Computed values

At the PET-MAD-S 1.6 (machine-learned potential) level, Li2CaSiS4 (I-42m) shows a minimum optical phonon frequency ω_min at the Γ point (imaginary modes negative) of 124.5 1/cm.

At the DFT (PBEsol) level, BaAs3 (C2/m) (under uniaxial strain of -1% in the [001] direction) shows a cell volume per atom of 26.5 Å³/atom.

At the LC-ωPBE+SOC level, In2Al5GaTe4S4 (Cm) (remark: doubtful: it includes the strain energy of another functional's geometry) shows a mixing energy relative to InGa3Te2S2 and InAl3Te2S2 in the P3m1 structure of 4.102 meV/atom.

At the DFT (r2SCAN) level, Co2PtPd8 (C2/m) (in the Co2PtNi8 lattice) shows a D(E) averaged from about 0.4 eV below to about 0.4 eV above EF of 0.805 states/eV per atom, a degree of spin polarisation around EF of -34.91 % and a largest single-site spin moment (m_max) of 2.029 μB.

According to hybrid DFT (HSE06), AgScSe2 (10-12) (P-3m1) (top layer Se, then AgSc, from the bulk band edges) has an E_vac − E_CBM of 4.22 eV.

At the DFT (r2SCAN) level, CuCdAlS3 (Cm) (biaxially strained by +2% in the (001) plane) shows an energy difference ΔE with respect to the unstrained lattice of 4.878 meV/atom and an average in-plane normal stress (+ tensile, − compressive) of 1.888 GPa.

At the HSE06+D3 level, a two-dimensional (2D) nanosheet of MoSSe (Pnnm) (2 layers thick) shows a cleaving energy of 0.36 J m-2.

At the DFT (r2SCAN) level, the (211) surface of LaRu4Sb12 (Im-3) (ending in Sb over LaRu2) shows a vacuum work function of 4.06 eV.

According to DFT (r2SCAN), Mn2AsP (Pmma) has a cell volume per atom of 16.1 Å³/atom.

According to MGGAC, Ba2V3O9 (P2_1) has a largest single-site spin moment (m_max) of 1.010 μB.

At the r²SCAN+rVV10 with HSE06 band edges level, a Zn atom occupying a Ga lattice site in GaPoBr (P2_1/c) (at the chemical potential limit most favorable to the defect) (remark: further charges may be stable) shows a formation energy E_f of the defect with charge +1 for a Fermi level at the top of the valence band of 0.96 eV, a formation energy E_f of the defect with charge 0 for a Fermi level at the top of the valence band of 0.92 eV and a formation energy E_f of the defect with charge -1 for a Fermi level at the top of the valence band of 1.63 eV.

At the DFT (r2SCAN) level, SrPtZn2Ga (Imm2) shows an unscreened Drude plasma energy of 5.48 eV, a lowest bare plasma energy over all polarisations of 4.69 eV, a lowest plasmon frequency of 11.78 eV, a −ε′/ε″ (633 nm) of 0.80, a percentage of solar radiation absorbed by an opaque slab of 31 % and a visible light transmittance of a 10 nm film of 36 %.

At the r²SCAN+rVV10 level, the (100) surface of C16H12CoN6S2 (C2/c) (ending in half a plane of H over H, C, C, H, C, C, half a plane of H and C, from the bulk band edges) shows an E_vac − E_CBM of 3.06 eV.

According to hybrid DFT (HSE06), PdRu2O6 (P321) has a largest absolute integrated magnetization in any Ru atomic sphere of 1.06 μB.

At the hybrid DFT (HSE06) level, SrO2 (Immm) shows a theoretical E_gap of 4.25 eV.

According to hybrid DFT (HSE06), S on O's site next to interstitial H in wurtzite ZnO (P63mc) has a magnetic moment (q = +1) of 0 μB.

At the DFT (r2SCAN) level, cubic Laves phase TbAl2 shows a Tb 5d contribution to N(EF) in states per eV per Tb atom of 1.18 and an Al 3p contribution to N(EF) in states per eV per Al atom of 0.42.

At the r²SCAN+rVV10 level, K2PuSe3 (C2/m) shows a max. atomic-sphere spin moment ms of 4.23 μB.

According to r²SCAN with HSE06 band edges, a missing Pt atom in TlPt2Se3 (P-3m1) (at (0.5, 0, 0) on a 3e lattice site) (remark: further charges may be stable) has a (2+/0) thermodynamic transition level above the valence band edge of 0.03 eV, a (2+/0) thermodynamic transition level below the conduction band edge of 0.96 eV, a (0/2-) thermodynamic transition level above the valence band edge of 0.14 eV and a (0/2-) thermodynamic transition level below the conduction band edge of 0.84 eV.

According to DFT (r2SCAN), PrNi2In (Pmma) has an electric field gradient Vzz at In of 5.71 ×10²¹ V/m², an EFG asymmetry parameter η at the In site of 0.08, a magnitude of the In quadrupole coupling constant of 107 MHz and a position of the highest-frequency peak in the indium NQR spectrum of 17.8 MHz.

At the r²SCAN+U level, Ce2NCl2F (Ibam) shows a bulk modulus divided by modulus of rigidity of 2.18, a speed of longitudinal sound waves of 4.51 km/s, a shear-wave speed cs of 2.41 km/s, an average sound speed v_avg of 2.69 km/s, a Debye temperature TD of 296 K and an amorphous limit of the lattice thermal conductivity of 0.71 W/(m·K).

According to r²SCAN+rVV10, K3Sr2NpS6 (C2/m) has an average Bader charge of K of 0.81 e, an average Bader charge of Sr of 1.52 e, an average Bader charge of Np of 2.08 e and an average Bader charge of S of -1.26 e.

At the DFT (r2SCAN) level, Sn3Mg2Se2Te3 (Immm) (biaxially strained by -0.75% in the (001) plane) shows a cell volume per atom of 27.8 Å³/atom.

According to DFT (r2SCAN), CaY2Cu4Ga2 (C2/m) has a g(EF) of 0.52 per eV per atom.